Computed values

crystal	space group	functional	net spin moment [μB/atom]
AuSbSr2	No. 225	r²SCAN+rVV10	0.00
GaLi3P2	No. 64	r²SCAN+rVV10	0.00